{"compound": "Mo2RhNi", "space_group": "Pmmm", "method": "PBEsol+DMFT", "electronic heat capacity coefficient [mJ/(mol K²)]": 10.080}
{"compound": "Co4CuSe8", "space_group": "F-43m", "method": "PBEsol+DMFT", "electronic heat capacity coefficient [mJ/(mol K²)]": 24.89}
{"compound": "Sr2Rh4NiSn3", "space_group": "P-4m2", "method": "PBEsol+DMFT", "electronic heat capacity coefficient [mJ/(mol K²)]": 20.34}
{"compound": "HfNbAu", "space_group": "P4/nmm", "method": "PBEsol+DMFT", "electronic heat capacity coefficient [mJ/(mol K²)]": 6.219}
{"compound": "CoNb2Se6", "space_group": "C2/m", "method": "PBEsol+DMFT", "electronic heat capacity coefficient [mJ/(mol K²)]": 31.194}
{"compound": "CaPdN", "space_group": "P4_2/mmc", "method": "PBEsol+DMFT", "electronic heat capacity coefficient [mJ/(mol K²)]": 3.369}
{"compound": "AlB2-type chromium diboride (CrB2)", "space_group": "P6/mmm", "method": "PBEsol+DMFT", "electronic heat capacity coefficient [mJ/(mol K²)]": 12.837, "lab value": "Sommerfeld coefficient 13.59 mJ/(mol K²)"}
{"compound": "Au3PdIn", "space_group": "P3m1", "method": "PBEsol+DMFT", "electronic heat capacity coefficient [mJ/(mol K²)]": 4.150}
{"compound": "PdO2F5", "space_group": "P1", "system": "at 1.5 gigapascals", "method": "PBEsol+DMFT", "electronic heat capacity coefficient [mJ/(mol K²)]": 37.384}
{"compound": "Mn4FeGa", "space_group": "C2/m", "method": "PBEsol+DMFT", "electronic heat capacity coefficient [mJ/(mol K²)]": 72.06}
{"compound": "CoNi2Pd", "space_group": "P4/mmm", "system": "under biaxial strain of +2% in the (001) plane, other dimensions fixed", "method": "PBEsol+DMFT", "electronic heat capacity coefficient [mJ/(mol K²)]": 121.92}
{"compound": "Pd5AuBi", "space_group": "P4/mmm", "method": "PBEsol+DMFT", "electronic heat capacity coefficient [mJ/(mol K²)]": 6.923}
{"compound": "NbRu2Al6", "space_group": "Fmmm", "method": "PBEsol+DMFT", "electronic heat capacity coefficient [mJ/(mol K²)]": 28.125}
{"compound": "VWB4", "space_group": "Pmmm", "system": "uniaxially strained by -2% along [100]", "method": "PBEsol+DMFT", "electronic heat capacity coefficient [mJ/(mol K²)]": 8.130}
{"compound": "Co2Pt2Ni3", "space_group": "R3m", "system": "(11-20) facet, 3.9 Å thick", "method": "PBEsol+DMFT", "electronic heat capacity coefficient [mJ/(mol K²)]": 259.42}
{"compound": "B2 TiRu", "method": "PBEsol+DMFT", "electronic heat capacity coefficient [mJ/(mol K²)]": 1.286}